MnP-type PtGe (Pnma) | SevenNet-l3i5 (machine-learned potential) | unit cell volume (Z = 4): 135.5 Å³
lead copper magnesium oxide (Pb2CuMgO4) (No. 123) | MACE-MPA-0 (machine-learned potential) | unit cell volume: 133.0 Å³ | number of atoms in the cell: 8
potassium cobalt iodide (K2CoI4) (No. 4) | r2SCAN+U+rVV10 | volume of the unit cell: 557.2 Å³ | number of atoms in the cell: 14
lanthanum aluminum lutetium oxide (La2AlLuO6) (No. 6) | DFT (PBE) | cell volume (10 atoms): 152.1 Å³
calcium magnesium molybdenum oxide (Ca2MgMoO6) (No. 225) | PET-MAD-S 1.6 (machine-learned potential) | volume of the unit cell (Z = 4): 469.1 Å³ | volume per atom: 11.73 Å³
Mg2Pb3S3Se2 (R3m) | HSE06 hybrid DFT | unit cell volume (hexagonal axes, 30 atoms): 720.7 Å³
AgAu intermetallic (No. 129) | LAK | volume of the conventional unit cell (4 atoms): 77.15 Å³ | volume per atom: 19.29 Å³
tungsten rhenium cobalt boride (WReCo2B2) (No. 26) | r2SCAN meta-GGA | volume of the unit cell (12 atoms): 119.2 Å³